DFT results

Q: What does DFT-PBEsol give for AgAu (space group P4/mmm, #123) (remark: doubtful)?
A: The mean Grüneisen parameter at 300 K is 2.746.

Q: What does DFT-PBEsol give for rock-salt lead selenide (space group Fm-3m, #225) (remark: doubtful)?
A: The mean Grüneisen parameter at 300 K is 2.203.
Measurements on PbSe (Fm-3m) find a Grüneisen parameter of 1.65 (NaCl type).